DFT results

Q: What does r²SCAN+U+rVV10 give for the francium nickel chloride FrNiCl3 [P63/mmc]?
A: The dNN(Ni–Cl) is 2.42 Å and the dNN(Fr–Cl) is 3.62 Å.

Task: estimate the r2SCAN result for intermetallic V2Ni9Pd [P4/mmm].
Answer: orbital-resolved DOS at EF for V 3d (eV⁻¹ per V atom) 0.56, orbital-resolved DOS at EF for Ni 3d (eV⁻¹ per Ni atom) 0.39 and orbital-resolved DOS at EF for Pd 4d (eV⁻¹ per Pd atom) 0.56

Q: What does r²SCAN+rVV10 give for the cesium lithium thallium bromide CsLiTlBr3 [P21/m]?
A: The VB1–VB2 splitting is 0.08 eV.

Q: What does r²SCAN and r²SCAN+rVV10 give for CuPt-ordered InAs0.5P0.5?
A: The static k value is 14.0.

Q: What does r²SCAN+rVV10 give for lanthanum copper oxyselenide (100) deposited on YNiSb (110)?
A: The W_sep is 1.29 J m-2, the shortest film–substrate distance is 2.12 Å and the dipole-induced potential shift at the interface is -0.923 eV.

Task: estimate the r2SCAN result for the (105) surface of Fe5Co4 [I4/mmm].
Answer: WF 4.34 eV

Task: estimate the r²SCAN+rVV10 result for Zn(0001) on BaO-ended BaZrO3(001) (cubic perovskite structure) (remark: this method failed a lab check: a work of adhesion's change between two substrates).
Answer: W_sep 0.800 J m-2, work of adhesion (lesser of the work of separation and twice the metal surface energy) 0.796 J m-2 and contact angle 67.7 deg

Task: estimate the r2SCAN result for ordered Hf0.5Ti0.5Mn [P4/mmm].
Answer: incompressibility 77 GPa

Task: estimate the r2SCAN result for lacunar spinel GaMo4S8 [F-43m].
Answer: dNN(Ga–S) 2.29 Å and dNN(Mo–S) 2.34 Å

Task: estimate the r²SCAN with spin–orbit coupling result for electrons as charge carriers in lead bismuth telluride PbBi4Te7 [P-3m1] (remark: The undoped crystal's own electrons and holes change the coefficient by 10 μV/K or more up to 10¹⁹ per cm³ at 300 K, up to 10¹⁹ at 600 K and up to 10²⁰ at 900 K, and the second set's often at heavier doping and lower temperature too. Those values, of which some even have their sign reversed, hang on the gap, and on giving electrons and holes the same relaxation time. r2SCAN usually makes a gap too narrow. HSE06 gives these bands a gap of 0.07 eV).
Answer: (S²σ/τ)_max at T = 300 K subject to abs(S) ≥ 100 μV/K 3.7 ×10¹⁰ W/(m K² s) and (S²σ/τ)_max at T = 600 K subject to abs(S) ≥ 100 μV/K 6.6 ×10¹⁰ W/(m K² s)

Q: What does r2SCAN give for an intermetallic Y5AuCu4(110) slab [P4/mmm] (film 9.8 angstroms in thickness)?
A: The average nearest-neighbor distance is 2.837 Å, the slab thickness between the outermost nuclei is 7.635 Å and the shortest interatomic distance is 2.800 Å.

Task: estimate the r²SCAN+rVV10 result for Ag2HgSnSe3S [Cm].
Answer: elastic stiffness constant C11 66.8 GPa, elastic stiffness constant C12 25.7 GPa, elastic stiffness constant C13 38.8 GPa, elastic stiffness constant C22 57.8 GPa, elastic stiffness constant C23 33.9 GPa and elastic stiffness constant C33 50.6 GPa

Q: What does HSE12 give for intermetallic In4Pb [C2/m]?
A: The average DOS within approximately ±0.4 eV of the Fermi level is 0.395 states/eV per atom.

Task: estimate the r2SCAN result for the rubidium potassium mercury fluoride RbKHgF6 [P3m1].
Answer: electric field gradient Vzz at Rb -1.39 ×10²¹ V/m², asymmetry parameter of the electric field gradient at Rb 0.02, Rb quadrupolar coupling magnitude 4.49 MHz, highest-frequency Rb NQR line 2.25 MHz, electric field gradient Vzz at K -0.76 ×10²¹ V/m² and asymmetry parameter of the electric field gradient at K 0.01

Q: What does r²SCAN with HSE06 band edges give for indium incorporated on the cadmium sublattice (In_{Cd}) in wurtz-stannite copper cadmium tin sulphide (Δμ at the growth limit of lowest defect ΔHf)?
A: The defect formation enthalpy with the Fermi energy at midgap is 0.23 eV.

Task: estimate the r²SCAN+rVV10 result for lead monoselenide (PbSe) [Cmcm].
Answer: enthalpy of formation -0.63 eV atom⁻¹
In the lab, PbSe (Fm-3m) shows a formation enthalpy of -102.9 kJ/mol (298 K).

Q: What does r2SCAN give for intermetallic MgTaCo2 [Fm-3m] (at the lattice parameters of MgZrCo2)?
A: The elastic constant C12 is 80.32 GPa, the elastic constant C44 is 92.17 GPa, the largest on-site spin moment is 0.933 μB, the polycrystalline Poisson's ratio ν (Hill average) is 0.233, the longitudinal sound velocity vl (polycrystalline) is 5.081 km/s and the polycrystalline transverse sound velocity is 3.000 km/s.

Q: What does HSE06 with spin–orbit coupling give for the interface of In0.125Al0.3125Ga0.5625P with aluminum phosphide grown on GaP(001)?
A: The conduction-band edge of the second layer above that of the first layer is -0.377 eV, the valence-band edge of the first layer above that of the second layer is 0.496 eV, the calculated bandgap of the first layer is 2.085 eV and the calculated bandgap of the second layer is 2.204 eV.

Q: What does r²SCAN+rVV10 give for C22H32N4O4 [P-1]?
A: The me* (DOS) is 3.8 m0, the effective conduction band density of states (300 K) is 1.9e+20 per cm³, the energy separation to the next conduction band is 0.01 eV, the hole effective mass is 11 m0, the hole DOS effective mass is 8.2 m0 and the effective valence band density of states (300 K) is 5.9e+20 per cm³.

Task: estimate the optPBE-vdW result for the lanthanum gold nitride LaAuN [P4/nmm] (remark: without LO-TO splitting).
Answer: highest Γ-point phonon frequency 420 cm^-1

Q: What does r2SCAN give for intermetallic Y2Pt2Cu [Immm]?
A: The elastic stiffness constant C11 is 182 GPa, the elastic stiffness constant C12 is 113 GPa, the elastic stiffness constant C13 is 87.7 GPa, the elastic stiffness constant C22 is 185 GPa, the elastic stiffness constant C23 is 78.3 GPa and the elastic stiffness constant C33 is 187 GPa.

Task: estimate the r2SCAN result for KSb3O4Br2 [Amm2].
Answer: electric field gradient Vzz at K 1.07 ×10²¹ V/m², asymmetry parameter of the electric field gradient at K 0.79, K quadrupolar coupling magnitude 1.56 MHz, highest-frequency K NQR line 0.859 MHz, electric field gradient Vzz at O -8.26 ×10²¹ V/m² and asymmetry parameter of the electric field gradient at O 0.23

Task: estimate the r2SCAN result for intermetallic LaAgIn2 [Cmcm].
Answer: electric field gradient Vzz at La -2.15 ×10²¹ V/m², asymmetry parameter of the electric field gradient at La 0.96, La quadrupolar coupling magnitude 10.7 MHz, highest-frequency La NQR line 2.07 MHz, electric field gradient Vzz at Ag 1.15 ×10²¹ V/m² and asymmetry parameter of the electric field gradient at Ag 0.03

Q: What does DD-RSH-CAM give for the hydrogen interstitial (H_{i}) in strontium tin sulfide SrSnS3 [Pnma] (remark: further charges may be stable)?
A: The (+/0) defect level above the top of the valence band is 1.87 eV, the (+/0) defect level below the bottom of the conduction band is 0.06 eV, the (0/-) defect level above the top of the valence band is 1.88 eV and the (0/-) defect level below the bottom of the conduction band is 0.05 eV.

Task: estimate the r²SCAN+rVV10 result for Hg2GeO4 [Fddd] (at 600 K).
Answer: median velocity of phonons carrying heat along the best-conducting direction 1.7 km/s and median phonon scattering time for heat-carrying modes in the direction of best heat conduction 3.6 ps

Task: estimate the HSE06 with spin–orbit coupling result for ScPtBi [F-43m].
Answer: 300 K thermoelectric power (TEP) without doping 4 μV K⁻¹, 600 K thermoelectric power (TEP) without doping 8 μV K⁻¹ and 900 K thermoelectric power (TEP) without doping 6 μV K⁻¹

Q: What does r2SCAN give for intermetallic BaSrMgAg [Amm2]?
A: The mean atomic volume is 38.4 Å^3/atom.

Task: estimate the r²SCAN+D3(BJ) result for SbPSSe2 [Cm].
Answer: mean atomic volume 25.2 Å^3/atom

Task: estimate the r2SCAN result for a (100)-oriented surface of yttrium platinum silicide YPt2Si [Pnma] (Y-terminated, with Si beneath).
Answer: mean in-plane tensile surface stress 1.9 N/m

Task: estimate the HSE06 result for the praseodymium gallium oxide Pr3GaO6 [Cmc21] (remark: 4f levels left out).
Answer: calculated band-gap energy 5.26 eV

Q: What does r²SCAN+U give for the silver iron fluoride Ag2FeF8 [P-3m1]?
A: The maximum spin moment within an atomic sphere is 3.57 μB.

Task: estimate the r²SCAN with HSE06 band edges result for Mg3(BO3)F3 [P63/m] (remark: only lower bounds).
Answer: p-type doping limit above the VBM 1.52 eV